First-principles data

According to PBEsol, CaAuAs (space group P-6m2) has an average volume per atom of 22.2 A^3/atom. According to rev-vdW-DF2, VHf2S2Se4 (space group P3m1, no. 156) has a ΔH_f of -1.20 eV per atom. At the HSE06 level, Ag4P2S7 (space group C2/c) shows a high-frequency dielectric constant of 5.69, an index of refraction (n) of 2.39, a double refraction of 0.108, a sub-gap reflectivity R of 0.167 and an α_el of 40.6 Å³ per formula unit. At the r2SCAN+rVV10 shifted to the HSE06 gap level, OsAgLi2Cl8 (space group P-1, no. 2) shows a computed absorption onset relative to the band gap of 0.06 eV, an absorption threshold for vertical transitions at α = 10 μm⁻¹ of 0.88 eV, a direct-transition absorption coefficient α(589 nm) of 10 per μm and a limiting efficiency of a 0.5-micrometre-thick solar cell based on the direct absorption spectrum of 22.7 %. At the r2SCAN+rVV10 level, 83HfO2–9TiO2–8ZrO2 glass (mol%) (remark: a learned potential made the glass; this method failed its lab check; its conductivities tend to be low) shows a vibrational thermal conductivity at 600 K in the Allen–Feldman model of 1.00 W/(m K). At the HSE06+SOC level, p-type carriers in AgAsSe2 (space group R-3m, no. 166) shows a 300 K Seebeck coefficient when doped to 1e+18 carriers per cubic centimeter of 552 uV/K, a 300 K Seebeck coefficient when doped to 1e+19 carriers per cubic centimeter of 358 uV/K, a 300 K Seebeck coefficient when doped to 1e+20 carriers per cubic centimeter of 191 uV/K and a 300 K Seebeck coefficient when doped to 1e+21 carriers per cubic centimeter of 72 uV/K. According to r2SCAN+rVV10, Al2Pd5Ce (space group I4/mmm, no. 139) has a theoretical density of 9.42 g/cm3, an energy above the convex hull of competing phases of -11 meV atom⁻¹, a cohesive energy of the solid of 5.14 eV per atom and a DOS(E_F) of 0.54 per eV per atom. At the HSE06 level, the (001) surface plane of YPO4 (yttrium phosphate) (space group P21/c, no. 14) (O termination above 2 O, from the bulk band edges) shows a valence band maximum below the vacuum level of 9.06 eV. According to r2SCAN+rVV10, C16H10O5 (space group Pc) has a ΔH_f of -0.27 eV per atom. According to HSE06+SOC, the HgxCd1−xSe (x = 0.4375)/CdSe heterojunction, coherently strained to (001)-oriented ZnTe has an E_c(CdSe) - E_c(Hg0.4375Cd0.5625Se) of 0.524 eV, an E_v(Hg0.4375Cd0.5625Se) - E_v(CdSe) of 0.256 eV, a computed band gap of Hg0.4375Cd0.5625Se of 0.601 eV and a computed band gap of CdSe of 1.381 eV. At the r2SCAN+rVV10 level, C7H6BrN5 (space group P-1, no. 2) shows a C 2p electron count per atom (filled states) of 2.7, a centroid of the occupied C 2p PDOS (E_VBM = 0) of -5.10 eV, a H 1s electron count per atom (filled states) of 0.7, a centroid of the occupied H 1s PDOS (E_VBM = 0) of -5.61 eV, a N 2p electron count per atom (filled states) of 3.2 and a centroid of the occupied N 2p PDOS (E_VBM = 0) of -4.18 eV. At the r2SCAN level, (212)-oriented NiSi contact on (001)-oriented silicon, with boron substituted for silicon at the interface (1.69×10¹⁴ cm⁻²) (remark: the contact is strongly strained; an idealized interface; this method failed its lab check) shows a segregation energy from bulk Si of -0.46 eV, an E(solute at interface) − E(solute in bulk NiSi) of -0.92 eV and an energy to move the dopant from the silicon interior to the NiSi interior of 0.46 eV. At the r2SCAN with HSE06 band edges level, the point defect H_i in Zn4SeS3 (space group P-43m, no. 215) (under the most favorable growth conditions for the defect) shows a formation energy with the Fermi level at midgap of 1.93 eV. At the r2SCAN level, TbPoF(111) (space group P213, no. 198) shows a surface energy of 0.50 J/m². At the r2SCAN level, Er2Ba3O5F2 (space group I4/mmm, no. 139) shows an ab-plane effective electron mass of 0.52 mₑ and an electron effective mass m_e* along the c direction of 0.62 mₑ. According to r2SCAN, Nb2ZrCaB8 (space group Immm, no. 71) has a minimum optical phonon frequency ω_min at the Γ point (imaginary modes negative) of 170.4 1/cm.